## CdZn2S2Se (C222)
Stillinger-Weber (force field) results
remark: doubtful: it relaxed to a cell whose proportions differ from the given one's by over 8%
unit-cell volume: 255.7 Å³
number of atoms in the cell: 12
volume per atom: 21.31 Å³

## silver holmium oxide (AgHoO2) (R-3m)
r2SCAN-L results
remark: not the ground state
unit cell volume (hexagonal axes): 171.4 Å³
number of formula units Z: 3

## Sn2Te2SeS (Pm)
DFT-PBEsol results
unit cell volume: 164.7 Å³
number of formula units Z: 1

## Sr2AuBi (Fm-3m)
DFT-HSE06 results
conventional cell volume: 509.9 Å³
number of atoms in the cell: 16

## Y3O3ClF2 (P-3m1)
r2SCAN+rVV10 results
cell volume (Z = 2): 273.1 Å³

## spinel zinc gallium oxide
SCAN results
cell volume V (Z = 8): 576.8 Å³

## monoclinic LaCu6
DFT-r2SCAN results
volume of the unit cell: 417.2 Å³
number of formula units Z: 4

## indium aluminum gallium sulfide (InAlGa2S6) (Cm)
DFT-PBEsol results
unit cell volume: 398.9 Å³
number of formula units Z: 2
volume per atom: 19.94 Å³

## LiY2SbO6 (P21/c)
DFT-r2SCAN results
unit cell volume (20 atoms): 236.2 Å³
volume per atom: 11.81 Å³

## lanthanum gallium fluoride (LaGaF6) (R-3m)
DFT-r2SCAN results
conventional cell volume (hexagonal axes, 24 atoms): 289.7 Å³

## Ni-Mn-Zn compound NiMn2Zn (P4/mmm)
MACE-MPA-0 (machine-learned potential) results
cell volume V: 52.45 Å³
number of formula units Z: 1

## Re-Al compound Re2Al (I4/mmm)
HSE06+D3 results
volume of the unit cell (6 atoms): 81.84 Å³
volume per atom: 13.64 Å³

## molybdenum digermanide (MoGe2) (P6222)
DFT-PBEsol results
volume of the unit cell (Z = 3): 133.5 Å³

## MoSbS3 (P3m1)
rev-vdW-DF2 results
unit-cell volume: 105.1 Å³
number of atoms in the cell: 5
volume per atom: 21.02 Å³

## Ni3AgGe (P-3)
r2SCAN+rVV10 results
cell volume (Z = 12): 732.6 Å³

## Mg-Ti-Al compound Mg3Ti4Al (P4/mmm)
MACE-MPA-0 (machine-learned potential) results
remark: doubtful: it relaxed to a cell whose proportions differ from the given one's by over 8%
unit cell volume: 148.2 Å³
number of formula units Z: 1